Crystal & Symmetry & Functional & Remark & Result \\
\hline
AlB2-type tantalum diboride & - & r²SCAN & with spin-orbit coupling & formation energy with respect to competing phases 71 meV atom⁻¹ \\
AsTeSe & C2/m, no. 12 & r²SCAN & with spin-orbit coupling & formation energy with respect to competing phases 42 meV atom⁻¹ \\
ordered Ta0.5Nb0.5Os4 & C2, no. 5 & r²SCAN & - & formation energy with respect to competing phases 94 meV atom⁻¹; atomization energy per atom 7.91 eV atom⁻¹; DOS at E_F 0.67 per eV per atom \\
ZnIn2SnO6 & Ibca, no. 73 & r2SCAN+rVV10 & - & formation energy with respect to competing phases 31 meV atom⁻¹ \\
Ag2Te3O8 & P-1, no. 2 & r²SCAN & - & formation energy with respect to competing phases 48 meV atom⁻¹ \\